Calculated properties

r2SCAN + SOC run on K2LiN3H6 (P42/m, No. 84), electrons finished: thermopower at 600 K for a doping level of 1e+18 cm⁻³ = -502 μV/K, thermopower at 600 K for a doping level of 1e+19 cm⁻³ = -306 μV/K, thermopower at 600 K for a doping level of 1e+20 cm⁻³ = -132 μV/K
r2SCAN + SOC run on rubidium guanidinate (CH4N3Rb) (Pnma, No. 62), holes finished: thermopower at 600 K for a doping level of 1e+18 cm⁻³ = 714 μV/K, thermopower at 600 K for a doping level of 1e+19 cm⁻³ = 516 μV/K, thermopower at 600 K for a doping level of 1e+20 cm⁻³ = 319 μV/K, thermopower at 600 K for a doping level of 1e+21 cm⁻³ = 137 μV/K
HSE06 + SOC run on AuAgBaSe2 (Cmme, No. 67), holes finished: thermopower at 600 K for a doping level of 1e+18 cm⁻³ = 471 μV/K, thermopower at 600 K for a doping level of 1e+19 cm⁻³ = 277 μV/K, thermopower at 600 K for a doping level of 1e+20 cm⁻³ = 110 μV/K
r2SCAN + SOC run on Ag5LaF8 (I-4m2, No. 119), holes (remark: The undoped crystal's own electrons and holes change the coefficient by 10 μV/K or more up to 10¹⁹ per cm³ at 900 K, and the second set's often at heavier doping and lower temperature too. Those values hang on the gap, and on giving electrons and holes the same relaxation time. r2SCAN usually makes a gap too narrow. HSE06 gives these bands a gap of 2.62 eV; The holes are so heavy that they may hop rather than move in bands, which the calculation assumes) finished: thermopower at 600 K for a doping level of 1e+18 cm⁻³ = 803 μV/K, thermopower at 600 K for a doping level of 1e+19 cm⁻³ = 604 μV/K, thermopower at 600 K for a doping level of 1e+20 cm⁻³ = 406 μV/K, thermopower at 600 K for a doping level of 1e+21 cm⁻³ = 204 μV/K
r2SCAN + SOC run on thortveitite-type Mg2As2O7 (C2/m), electrons finished: thermopower at 600 K for a doping level of 1e+18 cm⁻³ = -474 μV/K, thermopower at 600 K for a doping level of 1e+19 cm⁻³ = -279 μV/K, thermopower at 600 K for a doping level of 1e+20 cm⁻³ = -110 μV/K
r2SCAN + SOC run on cubic strontium difluoride, electrons finished: thermopower at 600 K for a doping level of 1e+18 cm⁻³ = -501 μV/K, thermopower at 600 K for a doping level of 1e+19 cm⁻³ = -306 μV/K, thermopower at 600 K for a doping level of 1e+20 cm⁻³ = -129 μV/K
r2SCAN + SOC run on beta-dizirconium oxide phosphate, holes finished: thermopower at 600 K for a doping level of 1e+18 cm⁻³ = 786 μV/K, thermopower at 600 K for a doping level of 1e+19 cm⁻³ = 588 μV/K, thermopower at 600 K for a doping level of 1e+20 cm⁻³ = 390 μV/K, thermopower at 600 K for a doping level of 1e+21 cm⁻³ = 199 μV/K
r2SCAN + SOC run on TiSrBaO4 (I4mm, No. 107), electrons finished: thermopower at 600 K for a doping level of 1e+18 cm⁻³ = -605 μV/K, thermopower at 600 K for a doping level of 1e+19 cm⁻³ = -407 μV/K, thermopower at 600 K for a doping level of 1e+20 cm⁻³ = -209 μV/K, thermopower at 600 K for a doping level of 1e+21 cm⁻³ = -43 μV/K
r2SCAN + SOC run on monoclinic dysprosium sesquioxide, holes finished: thermopower at 600 K for a doping level of 1e+18 cm⁻³ = 815 μV/K, thermopower at 600 K for a doping level of 1e+19 cm⁻³ = 617 μV/K, thermopower at 600 K for a doping level of 1e+20 cm⁻³ = 419 μV/K, thermopower at 600 K for a doping level of 1e+21 cm⁻³ = 227 μV/K
HSE06 + SOC run on SrTe3O8 (P42/m, No. 84), electrons finished: thermopower at 600 K for a doping level of 1e+18 cm⁻³ = -630 μV/K, thermopower at 600 K for a doping level of 1e+19 cm⁻³ = -432 μV/K, thermopower at 600 K for a doping level of 1e+20 cm⁻³ = -242 μV/K, thermopower at 600 K for a doping level of 1e+21 cm⁻³ = -93 μV/K
HSE06 + SOC run on silicon(IV) oxide (SiO2) (P6222, No. 180), holes finished: thermopower at 600 K for a doping level of 1e+18 cm⁻³ = 848 μV/K, thermopower at 600 K for a doping level of 1e+19 cm⁻³ = 650 μV/K, thermopower at 600 K for a doping level of 1e+20 cm⁻³ = 452 μV/K, thermopower at 600 K for a doping level of 1e+21 cm⁻³ = 254 μV/K
r2SCAN + SOC run on Cu2Te2Se5 (C2/m, No. 12), holes (remark: The undoped crystal's own electrons and holes change the coefficient by 10 μV/K or more up to 10²¹ per cm³ at 300 K, up to 10²¹ at 600 K and up to 10²¹ at 900 K, and the second set's often at heavier doping and lower temperature too. Those values hang on the overlap, and on giving electrons and holes the same relaxation time. r2SCAN can close a real gap) finished: thermopower at 600 K for a doping level of 1e+18 cm⁻³ = 15 μV/K, thermopower at 600 K for a doping level of 1e+19 cm⁻³ = 16 μV/K, thermopower at 600 K for a doping level of 1e+20 cm⁻³ = 24 μV/K, thermopower at 600 K for a doping level of 1e+21 cm⁻³ = 52 μV/K